Simulation summary

According to r2SCAN+rVV10, monoclinic lanthanum scandium zirconium antimonide La2ScZrSb4 (P2/m) has an electric field gradient V_zz at Sc of 0.56 ×10²¹ V/m², an electric field gradient asymmetry η at the scandium nucleus of 0.83, a Sc quadrupolar coupling constant C_Q (absolute value) of 2.99 MHz, a highest pure quadrupole resonance frequency of scandium of 0.594 MHz, an electric field gradient V_zz at Zr of 1.39 ×10²¹ V/m² and an electric field gradient asymmetry η at the zirconium nucleus of 0.49. At the HSE level, VW3(PO4)6 (P1) shows a largest sphere-integrated V moment magnitude of 1.55 Bohr magnetons and a largest sphere-integrated W moment magnitude of 0.44 Bohr magnetons. According to r²SCAN, MgPd3Sn2 (C2/m) has a formation energy from the elements of -0.52 eV atom⁻¹. According to r2SCAN and r2SCAN+rVV10, CdS (P63mc) (remark: signs depend on the cell's orientation) has an electro-optic coefficient r33 of -3.39 pm/V, an electro-optic coefficient r13 of 1.74 pm/V and an electro-optic coefficient r51 of 1.72 pm/V. At the r²SCAN level, hexagonal magnesium zirconium carbide MgZr2C (P63/mmc) shows a Zr 4d orbital occupancy per atom of 3.0, a mean energy of the filled zirconium 4d states measured from the Fermi level of -2.08 eV, a C 2p orbital occupancy per atom of 3.3 and a mean energy of the filled carbon 2p states measured from the Fermi level of -3.23 eV. According to r²SCAN, hexagonal lanthanum gallium silicide LaGaSi (P63/mmc) has an electric field gradient V_zz at Ga of -1.94 ×10²¹ V/m², an electric field gradient asymmetry η at the gallium nucleus of 0.00, a Ga quadrupolar coupling constant C_Q (absolute value) of 8.02 MHz, a highest pure quadrupole resonance frequency of gallium of 4.01 MHz, an electric field gradient V_zz at Si of -2.38 ×10²¹ V/m² and an electric field gradient asymmetry η at the silicon nucleus of 0.00. At the r2SCAN+rVV10 level, the WO3 (001)–Ag (111) interface (remark: this method failed a lab check: a work of adhesion's change between two substrates) shows an interfacial work of separation of 0.66 J/m2, a work of adhesion W_ad (at most 2γ_metal) of 0.66 J/m2 and a contact angle θ of 118 degrees. At the r²SCAN level, hexagonal magnesium rhenium hydride Mg3ReH7 (P63/mmc) (remark: has imaginary modes) shows an ion-clamped dielectric constant of 4.54, a real part of the refractive index of 2.13, an optical anisotropy Δn of 0.070, a sub-gap reflectivity R of 0.130, an electronic polarisability of 13.7 Å³ per formula unit and a max. polar LO freq. of 1805 1/cm.